Calculated properties

compound & symmetry & theory & result \\
\hline
monoclinic CsTl7(TeO3)4 & Pc & r2SCAN+rVV10 & largest Brillouin scattering figure of merit n⁷p²/ρv 1315.7 10⁻⁹ m² s/kg; orientation-averaged dn/dp 71.06 10⁻³ per GPa; max. stress optical coefficient (SOC) 50.6 per TPa; maximum acousto-optical figure of merit n⁶p²/(ρv³) for longitudinal sound waves 351.1 10⁻¹⁵ s³/kg \\
AgScSe2 & P-3m1 & r2SCAN+rVV10 & largest Brillouin scattering figure of merit n⁷p²/ρv 4003 10⁻⁹ m² s/kg; orientation-averaged dn/dp 28.70 10⁻³ per GPa; max. stress optical coefficient (SOC) 53.76 per TPa; maximum acousto-optical figure of merit n⁶p²/(ρv³) for longitudinal sound waves 75.66 10⁻¹⁵ s³/kg \\
brannerite-type ZnV2O6 & - & r2SCAN+rVV10 & largest Brillouin scattering figure of merit n⁷p²/ρv 2367 10⁻⁹ m² s/kg; orientation-averaged dn/dp 19.50 10⁻³ per GPa; max. stress optical coefficient (SOC) 28.4 per TPa; maximum acousto-optical figure of merit n⁶p²/(ρv³) for longitudinal sound waves 59.43 10⁻¹⁵ s³/kg \\
half-Heusler ZrPtSn & - & r2SCAN+rVV10 & largest Brillouin scattering figure of merit n⁷p²/ρv 186 10⁻⁹ m² s/kg; orientation-averaged dn/dp -9.24 10⁻³ per GPa; max. stress optical coefficient (SOC) 25.29 per TPa; maximum acousto-optical figure of merit n⁶p²/(ρv³) for longitudinal sound waves 50.64 10⁻¹⁵ s³/kg \\
rhombohedral KBiSe2 & R-3m & r2SCAN+rVV10 & largest Brillouin scattering figure of merit n⁷p²/ρv 759 10⁻⁹ m² s/kg; orientation-averaged dn/dp 6.24 10⁻³ per GPa; max. stress optical coefficient (SOC) 51.02 per TPa; maximum acousto-optical figure of merit n⁶p²/(ρv³) for longitudinal sound waves 29.24 10⁻¹⁵ s³/kg \\
BeV2O6 & C2 & r2SCAN+rVV10 & largest Brillouin scattering figure of merit n⁷p²/ρv 1566.2 10⁻⁹ m² s/kg \\
cubic KSrRhH6 & F-43m & r2SCAN+rVV10 & largest Brillouin scattering figure of merit n⁷p²/ρv 111 10⁻⁹ m² s/kg; orientation-averaged dn/dp 12.45 10⁻³ per GPa; max. stress optical coefficient (SOC) 5.88 per TPa; maximum acousto-optical figure of merit n⁶p²/(ρv³) for longitudinal sound waves 5.43 10⁻¹⁵ s³/kg \\